Calculated properties

| formula | symmetry | theory | result |
|---|---|---|---|
| YMgRhIn₃ | Pmma | r2SCAN | main component V_zz of the EFG tensor at Rh -2.38 ×10²¹ V/m²; η of the EFG at Rh 0.24 |
| MgNiAl | Pnma | r2SCAN | main component V_zz of the EFG tensor at Mg 0.83 ×10²¹ V/m²; η of the EFG at Mg 0.03; Mg quadrupolar coupling constant C_Q (absolute value) 3.99 MHz; highest Mg NQR frequency 1.20 MHz; main component V_zz of the EFG tensor at Ni 1.48 ×10²¹ V/m²; η of the EFG at Ni 0.97 |